Compound  Symmetry  Case  Theory  DOS within ~0.4 eV of EF [states/eV per atom]
Ti3MoAl8  Imm2  neutral B interstitial, 24-atom cell  DFT (LDA)  0.495